Simulation summary

Calculations on the (0001) surface of Ba3Al3P5 [R-3c] (ending in 3 Ba over 3 P, from the bulk band edges) with DFT-HSE06 yield a surface ionisation energy of 3.82 eV.
Calculations on a (12-1)-oriented La3WO7 surface [P21/m] (top layer half a plane of O, then O and O, from the bulk band edges) with r²SCAN+U yield a surface ionisation energy of 3.81 eV.
Calculations on a (11-20)-oriented SrIn2SnO6 surface [R-3] (11.1 Å thick film) with HISS+SOC yield a surface ionisation energy of 7.99 eV.
With DFT-r2SCAN, we obtain for a (10-1)-oriented calcium metaniobate surface [C2/m] a surface ionisation energy of 7.03 eV.
Calculations on the (11-20) surface of Cd3Zn2SSe4 [R3m] (6.2 Å film) with DFT-PBEsol yield a surface ionisation energy of 5.69 eV.
Calculations on a (011)-oriented RbBaPS4 surface [Pnma] (top layer Rb, then S, from the bulk band edges) with DFT-HSE06 yield a surface ionisation energy of 5.10 eV.
Calculations on a (100)-oriented BiSc3S6 surface [P21/m] (top layer S, then Sc, S and S, from the bulk band edges) with DFT-r2SCAN yield a surface ionisation energy of 5.64 eV.
With DFT-HSE06, we obtain for a (11-20)-oriented InAlSb2 surface [R3m] (top layer InAlSb2, then InAlSb2, from the bulk band edges) a surface ionisation energy of 4.88 eV.
With r²SCAN+rVV10, we obtain for a (010)-oriented C20H24N2O14Rb2 surface [P-1] (top layer H, then 2 H, from the bulk band edges) a surface ionisation energy of 6.29 eV.
Calculations on a (100)-oriented CaCu2ZrO4 surface [Pbcm] with DFT-r2SCAN yield a surface ionisation energy of 3.49 eV.
Calculations on a (001)-oriented RbCuO surface [I4/mmm] (top layer RbCuO, then RbCuO, from the bulk band edges) with DFT-HSE06 yield a surface ionisation energy of 4.15 eV.
Calculations on a (110)-oriented C28H26Mn2N4O10 surface [P-1] (top layer H, then MnCH, from the bulk band edges) with r²SCAN+rVV10 yield a surface ionisation energy of 5.06 eV.
With DFT-r2SCAN, we obtain for a (110)-oriented Ba2AgScO4 surface [P4/mmm] a surface ionisation energy of 4.91 eV.
With DFT-r2SCAN, we obtain for a (010)-oriented brownmillerite Sr2In2O5 surface [Ima2] a surface ionisation energy of 5.71 eV.
With DFT-HSE06, we obtain for the (110) facet of CaAlO(BO3) [Ccc2] (top layer Ca, then O and B, from the bulk band edges) a surface ionisation energy of 6.68 eV.
Calculations on the (110) surface of Bi2O3 [P-421c] (ending in O over Bi, from the bulk band edges) with DFT-HSE06 yield a surface ionisation energy of 5.95 eV.
With DFT-r2SCAN, we obtain for a (10-1)-oriented alpha-magnesium pyrovanadate surface [P21/c] (top layer O, then O, O and MgV, from the bulk band edges) a surface ionisation energy of 8.25 eV.
With mTASK, we obtain for a (010)-oriented SrAuSbTe3 surface [P21/m] (11.0 Å thick film) a surface ionisation energy of 4.49 eV.
Calculations on the (11-1) surface of Rb3BAs2 [C2/c] with r²SCAN+rVV10 yield a surface ionisation energy of 2.25 eV.
Calculations on a freestanding sheet of HfTiS2Se2 [Pm] (1-layer slab) with DFT (LDA) (remark: doubtful) yield a surface ionisation energy of 5.75 eV.
Calculations on a (10-11)-oriented Ba6Ni5O15 surface [R32] (top layer O, then BaNi, from the bulk band edges) with DFT-HSE06 yield a surface ionisation energy of 4.85 eV.
Calculations on a (10-10)-oriented NaY3SiS7 surface [P63] (top layer half a plane of Na, then S, from the bulk band edges) with DFT-HSE06 yield a surface ionisation energy of 4.68 eV.
Calculations on a (001)-oriented yttrium(III) selenide surface [Fddd] (6.0 Å thick film) with DFT (LDA) yield a surface ionisation energy of 5.18 eV.
Calculations on a (100)-oriented KF·2H2O surface [Pmc21] (top layer 0.5 F (out of FH2O), then H, from the bulk band edges) with r²SCAN+rVV10 yield a surface ionisation energy of 7.28 eV.
Calculations on a (010)-oriented α-Ga4GeO8 surface [C2/m] (top layer Ga4GeO8, then Ga4GeO8, from the bulk band edges) with DFT-r2SCAN yield a surface ionisation energy of 7.30 eV.
With DFT-HSE06, we obtain for a (110)-oriented vanadium(III) oxide surface [Iba2] (top layer V, then 3 O, from the bulk band edges) a surface ionisation energy of 5.19 eV.
Calculations on a (010)-oriented SnSiO3 surface [P2/c] (top layer Sn2O2 (out of Sn2O6), then 4 O (out of Sn2O6) and 2 Si, from the bulk band edges) with DFT-HSE06 yield a surface ionisation energy of 6.20 eV.
With DFT-HSE06, we obtain for a (100)-oriented PtSnS surface [Pca21] (top layer SnS, then Pt, from the bulk band edges) a surface ionisation energy of 5.41 eV.
Calculations on a (100)-oriented KNa2BiTe3 surface [P213] with r²SCAN+rVV10 yield a surface ionisation energy of 4.88 eV.
With DFT-r2SCAN, we obtain for a (10-1)-oriented X1-gadolinium oxyorthosilicate surface (top layer O, then 2 O, from the bulk band edges) a surface ionisation energy of 6.75 eV.
Calculations on a (110)-oriented ZnHfN2 surface [I-42d] (9.9 Å thick film) with EV93 yield a surface ionisation energy of 3.42 eV.
With DFT-HSE06, we obtain for a (10-10)-oriented C40 chromium disilicide surface [P6222] (top layer half a plane of Si, then Si, from the bulk band edges) a surface ionisation energy of 4.67 eV.